First-principles data

Crystal  Symmetry  Method  Remark  Result
NbVS$_{3}$  P6$_{3}$22  r²SCAN+rVV10  -  cell volume V 696.0 Å³; number of formula units Z 8
Ru$_{2}$As$_{2}$TeSe  P-1  DFT-HSE06  -  cell volume V 221.4 Å³; number of atoms in the cell 12
HfTi$_{3}$SiC$_{2}$  Cmcm  r²SCAN+SOC  -  cell volume V (28 atoms) 374.4 Å³
BaSrZr2O6  P4/mmm  DFT-PBE  -  cell volume V 148.7 Å³; number of formula units Z 1
CsAl(CN$_{2}$)$_{2}$  P4$_{1}$22  DFT-r2SCAN  -  cell volume V 1176 Å³; number of formula units Z 8
Cs$_{2}$BrClF$_{8}$  Immm  DFT-r2SCAN  -  cell volume V (Z = 2) 459.1 Å³
Sn3Si2  Imm2  DFT-r2SCAN  -  cell volume V 572.8 Å³; number of formula units Z 4
BaTm$_{2}$ZnO$_{5}$  Pnma  revPBE  -  cell volume V 503.6 Å³; number of atoms in the cell 36
Al$_{2}$InGaPSb$_{3}$  Amm2  DFT-PBEsol  -  cell volume V 447.5 Å³; number of formula units Z 2
Lu$_{2}$SnTe$_{4}$  P2/c  r²SCAN+rVV10  -  cell volume V (14 atoms) 467.5 Å³; volume per atom 33.39 Å³
AuIn  P4/mmm  DFT-PBEsol  -  cell volume V 39.83 Å³; number of atoms in the cell 2; volume per atom 19.92 Å³
C4H4Li2O6  P21/c  r²SCAN+rVV10  -  cell volume V 552.3 Å³; number of formula units Z 4; volume per atom 8.630 Å³
KTlAu2I4  I222  PET-MAD-S 1.6 (machine-learned potential)  -  cell volume V (Z = 2) 622.0 Å³
Sn$_{5}$C$_{4}$Ge  R3m  rev-vdW-DF2  -  cell volume V (hexagonal axes) 551.5 Å³; number of atoms in the cell 30
SnGe$_{3}$S$_{4}$  Pmmm  MACE-MPA-0 (machine-learned potential)  -  cell volume V (8 atoms) 171.9 Å³
Heusler YAu2In  Fm-3m  DFT-r2SCAN  -  cell volume V 335.8 Å³; number of formula units Z 4
PdAgZn2  Fm-3m  revTPSS  -  cell volume V (Z = 4) 227.4 Å³
Ti6NiPt  Pm-3  DFT-PBEsol  -  cell volume V 119.8 Å³; number of formula units Z 1
RbLiO  P4/nmm  DFT-r2SCAN  -  cell volume V 118.0 Å³; number of atoms in the cell 6; volume per atom 19.67 Å³
beta-Ge$_{3}$N$_{4}$  -  MACE-MPA-0 (machine-learned potential)  -  cell volume V (Z = 2) 177.3 Å³
Fr$_{2}$NiF$_{6}$  Fm-3m  PET-MAD-S 1.6 (machine-learned potential)  -  cell volume V (36 atoms) 719.9 Å³
Cs2Sb2STe2Se  P1  r²SCAN+SOC  -  cell volume V (8 atoms) 347.3 Å³
K$_{2}$TaI$_{6}$  Fm-3m  DFT (LDA)  -  cell volume V (36 atoms) 1313 Å³
LiP$_{3}$O$_{8}$  C2/m  SCAN+rVV10  doubtful: it relaxed to a cell whose proportions differ from the given one's by over 8%  cell volume V (Z = 2) 245.3 Å³; volume per atom 10.22 Å³